DFT results

DFT (PBEsol) gives tetragonal V₄GaPb [P4/mmm] a unit cell volume of 89.12 Å³ and a number of formula units Z of 1.
PBE+D3(BJ) predicts that tetragonal Cd₂ZnSe₃ [I4̄m2] has a unit cell volume of 321.8 Å³ and a number of formula units Z of 2.